Calculated properties

* C₅H₁₅B₁₀IO₂ [P1̄]: r²SCAN+rVV10 O 2p electron count per atom (filled states) 4.4, occupied O 2p band centre relative to the VBM -3.99 eV, I 5p electron count per atom (filled states) 5.1, occupied I 5p band centre relative to the VBM -0.61 eV
* AlGaN₂ [R3m], P = 2 GPa: G0W0+BSE 589 nm refractive index with excitonic contributions included 2.269
* PdNi₂Ta [I4/mmm]: DFT (r2SCAN) ⟨q_Bader⟩(Ta) 1.42 e, ⟨q_Bader⟩(Ni) -0.34 e, ⟨q_Bader⟩(Pd) -0.75 e
* Ga₄GeSb₂Se [I4̄2m], at T = 600 K: r²SCAN+rVV10 phononic part of the thermal conductivity for heat flow along the crystallographic a axis 4.6 W/mK, κ_L,b 4.6 W/mK, lattice thermal conductivity κ_l in the c direction 4.3 W/mK